DFT results

[r2SCAN] ThRhGe (thorium rhodium germanide) (No. 109): total magnetic moment per atom = 0.00 Bohr magnetons per atom
[r2SCAN+rVV10] intermetallic Ca3Zn2Ga2 (No. 12): total magnetic moment per atom = 0.00 Bohr magnetons per atom
[r2SCAN+rVV10] intermetallic Pb3Sn (No. 221): total magnetic moment per atom = 0.00 Bohr magnetons per atom
[r2SCAN] CaThGe3 (Immm): total magnetic moment per atom = 0.00 Bohr magnetons per atom
[r2SCAN] Mo5Si6 (molybdenum silicide) (No. 139): total magnetic moment per atom = 0.00 Bohr magnetons per atom
[r2SCAN+rVV10] RbLuMg3Se5 (P3m1): total magnetic moment per atom = 0.00 Bohr magnetons per atom
[HSE06] Sr2CaWO6 (I4/m): total magnetic moment per atom = 0.00 Bohr magnetons per atom
[r2SCAN] Li2BaPb (Fm-3m): total magnetic moment per atom = 0.00 Bohr magnetons per atom
[r2SCAN+rVV10] LiSCN (lithium thiocyanate) (No. 38): total magnetic moment per atom = 0.00 Bohr magnetons per atom
[PBE+D3] Ba2BiAs2 (Immm): total magnetic moment per atom = 0.00 Bohr magnetons per atom
[vdW-DF-cx] ilmenite-type magnesium metastannate (No. 148): total magnetic moment per atom = 0.00 Bohr magnetons per atom
[r2SCAN] RbSrRh4As4 (Cmmm): total magnetic moment per atom = 0.00 Bohr magnetons per atom
[r2SCAN] PrOs2B2 (praseodymium osmium boride) (No. 70) (remark: 4f moments left out): total magnetic moment per atom = 0.00 Bohr magnetons per atom
[r2SCAN] KYNi3As3O (P4/nmm): total magnetic moment per atom = 0.00 Bohr magnetons per atom
[r2SCAN] NbIrSb (niobium iridium antimonide) (No. 216): total magnetic moment per atom = 0.33 Bohr magnetons per atom
[r2SCAN] NdRe6Si2 (neodymium rhenium silicide) (No. 123) (remark: 4f moments left out): total magnetic moment per atom = 0.00 Bohr magnetons per atom